First-principles data

r2SCAN shifted to the HSE06 gap run on Np2CeCa3N6 (C2/m, No. 12) finished: refractive index (589 nm, 36° from c) = 2.65, refractive index at 589 nm in a direction 24° from the a axis = 2.56, b-axis refractive index at 589 nm = 2.82
r2SCAN+rVV10 shifted to the HSE06 gap run on K2GeTe4 (P21/c, No. 14) finished: refractive index at 589 nm in a direction 19° from the a axis = 2.99, refractive index (589 nm, 33° from c) = 3.50, b-axis refractive index at 589 nm = 3.50
r2SCAN+U+rVV10 shifted to the HSE06 gap run on NiPuCl6 (C2/m) finished: b-axis refractive index at 589 nm = 1.93, refractive index (589 nm, 39° from c) = 2.07, refractive index at 589 nm in a direction 22° from the a axis = 2.15
r2SCAN+rVV10 shifted to the HSE06 gap run on EuAtBr (Pnma, No. 62) finished: real part of the refractive index for E ∥ a at 589 nm = 2.15, b-axis refractive index at 589 nm = 2.16, refractive index along the c axis at 589 nm = 2.14